First-principles data

According to r²SCAN, maghrebite (MgAl2(AsO4)2(OH)2·8H2O) has a shear modulus of 32 GPa and a modulus of elasticity in tension of 82 GPa.
According to r2SCAN + spin-orbit coupling, CsPSeS2 [Immm, orthorhombic] has a valence-band spin splitting of 0.00 meV, a linear-in-k valence-band spin-splitting parameter of 0.00 eV Å, a spin splitting of the conduction band of 0.00 meV and a conduction band spin splitting parameter αc of 0.00 eV Å.
According to r2SCAN with HSE06 band edges, a chlorine dopant on an oxygen site in beryllia [P4_2/mnm, tetragonal] (under the most favorable growth conditions for the defect) has a formation energy (charge +1, Fermi level at VBM) of -1.88 eV and a formation energy (charge -1, Fermi level at VBM) of 14.13 eV.
At the HSE level, ZnTa2F12 [R-3, rhombohedral] shows a theoretical band gap of 8.40 eV.
According to r2SCAN+rVV10, Tl5PSe4Br2 [Amm2, orthorhombic] has an atomic volume of 31.7 Å3/atom.
At the r2SCAN+rVV10 level, Cd3AsCl3 [Pnma, orthorhombic] shows a principal component of the electric field gradient at the arsenic site of 3.16 ×10²¹ V/m², a ηQ(As) of 0.46, a magnitude of CQ(As) of 23.7 MHz and a max. NQR freq. (As) of 12.3 MHz.
According to r²SCAN, Cr3RhAs4 [P2/m, monoclinic] (remark: metallic, and in good metals electrons carry most of the heat) has a Pugh ratio (K/G) of 1.93, a P-wave velocity VP of 5.27 km/s, a transverse wave speed cT of 2.92 km/s, an average sound velocity of 3.25 km/s, a ΘD of 379 K and a minimum lattice thermal conductivity of 0.95 W/mK.
According to r2SCAN+rVV10, PuSbTe [P4/nmm, tetragonal] has a density of 9.52 g/cm^3.
At the r2SCAN+rVV10 level, NaPbInCl6 [P-31c] shows a principal component of the electric field gradient at the indium site of 0.15 ×10²¹ V/m², a ηQ(In) of 0.00, a magnitude of CQ(In) of 2.79 MHz, a max. NQR freq. (In) of 0.465 MHz, a principal component of the electric field gradient at the chlorine site of 12.4 ×10²¹ V/m² and a ηQ(Cl) of 0.50.
According to r2SCAN+U, MnFe2F8 [I-42m, tetragonal] has a Néel temperature TN of 287 K, a mean-field estimate of the ordering temperature of 409 K, a Weiss temperature of -461 K, a spin wave (SW) bandwidth WSW of 44 meV, a highest magnon speed of 15 km/s and a minimum magnon velocity v_min of 12 km/s.
At the r2SCAN+rVV10 level, Ca2PI [R-3m, rhombohedral] (absolute temperature 300 K) shows a cubic anharmonic force as a percentage of the harmonic force at classical thermal displacements of 18, a four-phonon share of heat-carrying phonon scattering in per cent of 12 and a coherences' conductivity κC as a percentage of total lattice thermal conductivity of 2.
According to GGA-PBEsol, Y3Ga5O4 [C2, monoclinic] has a heat of formation of -1.61 eV atom⁻¹.